Cu₃NiY₄Si₄ in Pmm2
functional: DFT (r2SCAN)
net magnetisation: 0.00 μB per formula unit